Computed values

Compound  Symmetry  Method  Average LO phonon energy [meV]
Sr2LaF7  P3m1, trigonal  r2SCAN  47